compound, space group, measured, method, remark, result
Sn3O4, Pbam, -, r2SCAN, -, mass density 6.026 g cm⁻³; mean NN distance 2.101 Å; b 9.301 Å; lattice parameter c 3.235 Å; mean distance d_avg of the 6 nearest atoms from the Sn site 2.435 Å
CsAuTeSe2, C2/m, -, r2SCAN+rVV10, -, mass density 6.14 g cm⁻³; atomization energy per atom 3.04 eV per atom
CeHf2N4, Cmcm, -, r2SCAN, -, mass density 10.19 g cm⁻³; ΔE vs. competing phases 5 meV/atom; atomization energy per atom 6.95 eV per atom; density of states at the Fermi level 0.01 per eV per atom
Pd5Zn2In2, P4/mmm, -, r2SCAN, -, mass density 10.55 g cm⁻³; ΔE vs. competing phases 51 meV/atom; atomization energy per atom 3.68 eV per atom; density of states at the Fermi level 0.27 per eV per atom
"amorphous germanium-arsenic-selenium (19 at.% Ge, 40 at.% As and 41 at.% Se)", -, -, r2SCAN+rVV10, a learned potential made the glass, ρ 4.456 g cm⁻³; Young's modulus 20.004 GPa; mean coordination number (MCN) 2.777; average distance between bonded atoms 2.436 Å; formation energy relative to the pure elements -0.053 eV per atom
CuAlF5, Immm, -, r2SCAN, -, mass density 3.88 g cm⁻³
"amorphous silicon-tellurium-selenium (17 at.% Si, 56 at.% Te and 27 at.% Se)", -, -, r2SCAN+rVV10, a learned potential made the glass, ρ 4.69 g cm⁻³
Th2Si, I4/m, -, r2SCAN, -, mass density 9.99 g cm⁻³; atomization energy per atom 6.07 eV per atom; density of states at the Fermi level 0.634 per eV per atom
wurtzite ZnTe, P6_3mc, "ZnTe (F-43m): density = 5.636 g/cm³ (300 K), cohesive energy = 109 kcal/mol", r2SCAN, -, mass density 5.61 g cm⁻³; ΔE vs. competing phases 6 meV/atom; atomization energy per atom 2.43 eV per atom
Hf4N5, R-3m, -, r2SCAN, -, mass density 12.11 g cm⁻³; ΔE vs. competing phases 119 meV/atom; atomization energy per atom 7.31 eV per atom; density of states at the Fermi level 0.16 per eV per atom
Ca4O3, P-3m1, -, r2SCAN, -, mass density 2.92 g cm⁻³; ΔE vs. competing phases 45 meV/atom; atomization energy per atom 5.12 eV per atom; density of states at the Fermi level 0.11 per eV per atom
Sr2FeTaO6, P2_1/c, -, r2SCAN, -, mass density 6.74 g cm⁻³; ΔE vs. competing phases -31 meV/atom; atomization energy per atom 6.25 eV per atom
Zn2Sn2SbAs3, C2, -, r2SCAN+rVV10, -, mass density 5.61 g cm⁻³; ΔE vs. competing phases 14 meV/atom; atomization energy per atom 2.96 eV per atom
Zn3GaN3, Pca2_1, -, r2SCAN, -, mass density 5.83 g cm⁻³; ΔE vs. competing phases 40 meV/atom; atomization energy per atom 3.26 eV per atom
Sc3O4, Cmmm, -, r2SCAN, -, mass density 3.90 g cm⁻³; ΔE vs. competing phases 142 meV/atom; atomization energy per atom 6.88 eV per atom; density of states at the Fermi level 0.23 per eV per atom
KNb8O14, Pbam, -, r2SCAN, -, mass density 5.88 g cm⁻³
InVO4, C2/c, InVO4 (phase not stated): density = 4.61 g/cm³ (crystalline phase), r2SCAN, -, mass density 5.16 g cm⁻³; atomization energy per atom 5.30 eV per atom
a-Hf25.8Al6.3La2.8O65.2, -, -, r2SCAN+rVV10, a learned potential made the glass, ρ 8.36 g cm⁻³
CaThNb2O8, C2, "CaThNb2O8 (monoclinic, C2/c): density = 6.18 g/cm³ (powder)", r2SCAN, -, mass density 6.22 g cm⁻³; ΔE vs. competing phases 1 meV/atom; atomization energy per atom 7.03 eV per atom
a-Al21.8Si15.2O63, -, -, a learned potential, -, ρ 2.581 g cm⁻³; atom density 76.859 atoms/nm³; average cation coordination 4.200
Ti3SSe5, P3m1, -, r2SCAN+D3(BJ), -, mass density 4.930 g cm⁻³; mean NN distance 2.515 Å; length of lattice vector a 3.509 Å; lattice parameter c 18.02 Å; mean distance d_avg of the 6 nearest atoms from the Ti site 2.524 Å
Tl2Pd2O5, P4_2/mmc, -, r2SCAN, -, mass density 9.11 g cm⁻³; ΔE vs. competing phases 110 meV/atom; atomization energy per atom 3.57 eV per atom; density of states at the Fermi level 0.24 per eV per atom
amorphous Al63Hf22Ti10La5 oxide, -, -, r2SCAN+rVV10, a learned potential made the glass, ρ 5.123 g cm⁻³; Young's modulus 141.426 GPa; average cation CN 5.185; average distance between bonded atoms 1.951 Å; formation energy relative to the pure elements -3.384 eV per atom
NF3, P2_13, -, r2SCAN+rVV10, -, mass density 2.04 g cm⁻³; ΔE vs. competing phases 10 meV/atom; atomization energy per atom 2.39 eV per atom